Computed values

CaFe₃Si₂ [P6₃/mmc] was studied in r2SCAN, where its log-log slope of magnetic moment versus volume equals 0.81 and its bulk modulus (K) equals 90.9 GPa.